Computed values

According to SCAN, SnGe [P3m1] has a unit cell volume of 231.0 Å³, a number of atoms in the cell of 8 and a volume per atom of 28.87 Å³.

At the PET-OMat-S (machine-learned potential) level, PdSnTi₆ [P3̄, trigonal] shows a unit cell volume of 410.1 Å³ and a number of atoms in the cell of 24.

At the r2SCAN meta-GGA level, Ag₂FeLa₈ [C2/m, monoclinic] shows a unit cell volume of 686.6 Å³, a number of formula units Z of 2 and a volume per atom of 31.21 Å³.

At the MS-B86bl level, trigonal BaSi₂ [P3̄m1, trigonal] shows a unit cell volume (Z = 1) of 77.02 Å³.

According to r2SCAN meta-GGA, Ga₂Li₂S₃Se [C2, monoclinic] has a unit cell volume of 332.3 Å³ and a number of formula units Z of 2.

According to r2SCAN meta-GGA, Br₅RbZn₂ [C2, monoclinic] has a unit cell volume of 525.9 Å³ and a number of formula units Z of 2.

According to DFT (PBEsol), Ca₃ClI₂P [P4/mmm, tetragonal] has a unit cell volume (7 atoms) of 212.0 Å³.

At the DFT (PBEsol) level, Nb₈V [C2/m, monoclinic] shows a unit cell volume (18 atoms) of 305.8 Å³.

According to r2SCAN meta-GGA, AuCs₄H₃ [Pmm2, orthorhombic] has a unit cell volume of 299.5 Å³ and a number of formula units Z of 1.

At the optB88-vdW level, O₆PdPtRu [P312, trigonal] shows a unit cell volume of 105.3 Å³, a number of formula units Z of 1 and a volume per atom of 11.70 Å³.

According to DFT (PBE), Er₆Fe₁₆Ge₇ [Fm3̄m, cubic] has a unit cell volume of 1714 Å³ and a number of formula units Z of 4.

At the r2SCAN meta-GGA level, Pr2MgO4 [Pbam] shows a unit cell volume (14 atoms) of 197.4 Å³.

According to r2SCAN meta-GGA, ClH₅Sr₃ [Cmcm, orthorhombic] has a unit cell volume (36 atoms) of 612.0 Å³ and a volume per atom of 17.00 Å³.

At the PET-OMat-S (machine-learned potential) level, AlPd₆Ta [P4/mmm, tetragonal] shows a unit cell volume (8 atoms) of 121.8 Å³.

At the r²SCANh level, Ca8PbZn7O16 [Cm] shows a unit cell volume of 796.2 Å³, a number of formula units Z of 2 and a volume per atom of 12.44 Å³.

At the DFT (PBEsol) level, Sb3AlN3P [P3m1] shows a unit cell volume (Z = 1) of 149.2 Å³.